Q: What does r2SCAN give for tetragonal Co4LaGe2 in P42/mnm, #136?
A: The magnetic moment is 0.9 Bohr magnetons per atom.

Q: What does LDA give for cubic AlCo7 in Fm-3m, #225?
A: The magnetic moment is 1.2 Bohr magnetons per atom.

Q: What does r2SCAN give for Sr3CdIrO6 in R-3c?
A: The magnetic moment is 0.1 Bohr magnetons per atom.

Q: What does PBEsol give for tetragonal Cu2Ni9Fe in P4/mmm, #123 (uniaxially strained by +2.4% along [001], zero transverse strain)?
A: The magnetic moment is 0.6 Bohr magnetons per atom.

Task: estimate the r2SCAN result for the (110) surface of Rh2CoAl in Fm-3m (4.2 Å film).
Answer: magnetic moment 0.8 Bohr magnetons per atom

Task: estimate the r2SCAN+U result for monoclinic CoP4O11 in P21/c, #14.
Answer: magnetic moment 0.2 Bohr magnetons per atom

Task: estimate the PBEsol result for tetragonal SnGaMn in I4mm, #107 (+0.5% (001) biaxial strain).
Answer: magnetic moment 0.0 Bohr magnetons per atom

Q: What does r2SCAN give for triclinic Pu3PtK2O12 in P1, #1?
A: The magnetic moment is 0.1 Bohr magnetons per atom.

Task: estimate the EV93 result for tetragonal Ni4FePd4 in I4/mmm, #139.
Answer: magnetic moment 0.8 Bohr magnetons per atom

Task: estimate the r2SCAN+U+rVV10 result for tetragonal Mn2K3Br2Cl5 in I4/mmm, #139.
Answer: magnetic moment 0.0 Bohr magnetons per atom

Q: What does r2SCAN+rVV10 give for monoclinic B4P4H16F4 in P21/m, #11?
A: The magnetic moment is 0.0 Bohr magnetons per atom.

Q: What does r2SCAN give for orthorhombic RuS2 in Pbca, #61?
A: The magnetic moment is 0.0 Bohr magnetons per atom.

Task: estimate the r2SCAN result for Ti2Co in I4/mmm (+2.4% uniaxial strain along [110]).
Answer: magnetic moment 0.2 Bohr magnetons per atom

Task: estimate the r2SCAN+U result for rhombohedral V7O9 in R3c, #161.
Answer: magnetic moment 0.0 Bohr magnetons per atom

Task: estimate the r2SCAN+U result for NdNiO3 in Pnma (remark: 4f moments left out).
Answer: magnetic moment 0.2 Bohr magnetons per atom

Q: What does r2SCAN give for tetragonal Ga3Mn4V in P4/mmm, #123?
A: The magnetic moment is 1.4 Bohr magnetons per atom.

Q: What does r2SCAN+rVV10 give for Heusler AlCo2Ta (-2.25% (001) biaxial strain)?
A: The magnetic moment is 0.5 Bohr magnetons per atom.
Measurements on unstrained AlCo2Ta (L2_1, Fm-3m) find a saturation moment per atom of 0.375 μB.

Task: estimate the r2SCAN result for triclinic IrP2O7 in P-1, #2.
Answer: magnetic moment 0.0 Bohr magnetons per atom

Q: What does r2SCAN+U give for monoclinic NaCaMn2H2P3O12 in C2/c, #15?
A: The magnetic moment is 0.0 Bohr magnetons per atom.

Q: What does r2SCAN+U give for LiCu2FeAl2O6 in R-3m?
A: The magnetic moment is 0.0 Bohr magnetons per atom.

Task: estimate the r2SCAN result for pyrochlore V2Lu2O7 (at 12 GPa).
Answer: magnetic moment 0.2 Bohr magnetons per atom
Measurements on V2Lu2O7 (pyrochlore, Fd-3m) at ambient pressure find a saturation moment per atom of 0.169 μB (4.2 K).

Task: estimate the r2SCAN result for LaCo2Ga2B in P4/mmm.
Answer: magnetic moment 0.3 Bohr magnetons per atom

Task: estimate the r2SCAN result for SrY2CrN4 in Cmcm.
Answer: magnetic moment 0.0 Bohr magnetons per atom

Task: estimate the PBEsol result for monoclinic NiCu2SiO4 in P2/m, #10 (+1.6% [001] uniaxial strain).
Answer: magnetic moment 0.2 Bohr magnetons per atom

Task: estimate the r2SCAN+U+rVV10 result for rhombohedral Fe3SrCl12 in R3c, #161.
Answer: magnetic moment 0.9 Bohr magnetons per atom

Q: What does r2SCAN+U+rVV10 give for monoclinic NiTlCsBr4 in P21/m, #11?
A: The magnetic moment is 0.0 Bohr magnetons per atom.

Task: estimate the optPBE-vdW result for rhombohedral IrMn3Hf2 in R-3m, #166 (-2% (11-20) biaxial strain) (remark: not the ground state).
Answer: magnetic moment 0.7 Bohr magnetons per atom

Task: estimate the r2SCAN+rVV10 result for β-SrCN2.
Answer: magnetic moment 0.0 Bohr magnetons per atom

Q: What does r2SCAN give for La2Y2Mg in C2/m?
A: The magnetic moment is 0.0 Bohr magnetons per atom.

Q: What does PBEsol+SOC give for cubic PdFe4Hf in F-43m, #216?
A: The magnetic moment is 1.4 Bohr magnetons per atom.

Q: What does r2SCAN give for triclinic Na6IrO8 in P-1, #2?
A: The magnetic moment is 0.1 Bohr magnetons per atom.

Q: What does AK13 give for trigonal Cu2SrF6 in P-31m, #162?
A: The magnetic moment is 0.2 Bohr magnetons per atom.